The V_S-F_S complex in 2H-MoS2 (P63/mmc, #194) was studied in HSE06 hybrid DFT, where its total magnetization for charge state q = 0 equals 1 μ_B and its total magnetization for charge state q = -1 equals 2 μ_B.

Mn2C (P-31m) was studied in r2SCAN with spin–orbit coupling, where its magnetocrystalline anisotropy coefficient equals 0.88 MJ/m³, its magnetic anisotropy energy (MAE) equals 0.086 meV per magnetic atom, its κ (magnetic hardness) equals 0.53, its upper bound on (BH)_max equals 772 kJ/m³ and its spin contribution to the magnetization equals 1.97 T.

C6H18MgN4O12S2 (P-1, #2) was studied in r2SCAN+rVV10, where its distance to the convex hull equals 163 meV/atom, its E_coh equals 4.30 eV atom⁻¹ and its theoretical density equals 1.75 g cm⁻³.

The (001) surface of ScZr5N4 (C2/m) (ending in half a plane of Zr over Zr and N) was studied in r2SCAN meta-GGA, where its isotropic surface stress f (tensile positive) equals 1.0 N/m.

Within r2SCAN+rVV10, In2Se5 (Cc, #9) (at a temperature of 300 K) is found to have a cubic-to-harmonic force ratio in percent at classical thermal displacements of 20, a four-phonon share of heat-carrying phonon scattering in per cent of 16 and a coherence contribution to lattice thermal conductivity in percent of 8.

A disordered solid solution of RuxIr1−xO2 (x = 0.5) (P42/mnm, #136) was studied in r2SCAN meta-GGA, where its mixing enthalpy ΔH_mix equals -7.4 meV/atom, its ΔH_mix/[x(1 − x)] equals -0.089 eV per shared site, its net spin magnetic moment per atom equals 0.00 μB per atom, its theoretical density equals 9.39 g cm⁻³ and its V/V_Vegard − 1 equals -0.2 %.

Within r2SCAN+rVV10, non-crystalline 72.2HfO2–18.3Ta2O5–9.5BaO (mol%) (remark: a learned potential made the glass) is found to have a site-averaged Ba Born charge of 2.93 e, a site-averaged Hf Born charge of 5.00 e, a site-averaged O Born charge of -2.43 e and a site-averaged Ta Born charge of 5.66 e.

1T-NbSe2 (P-3m1, #164) (shear strain of +1.8% between the [11-20] and [0001] directions) was studied in r2SCAN+D3(BJ), where its lowest optical-branch frequency at the BZ center (negative for an imaginary mode) equals 152.7 cm^-1.